Calculated properties

## anti-CdI2-type Ti$_2$O
LDA results
density of states within about 0.2 eV of the Fermi level: 0.359 states/eV per atom
mean Fermi velocity: 3.646 10⁵ m/s

## Bi$_2$Te$_2$O$_7$ (space group C2/m, #12)
r²SCAN results
mean Bader basin volume (Bi): 21.3 Å³
mean Bader basin volume (Te): 18.0 Å³
mean Bader basin volume (O): 15.2 Å³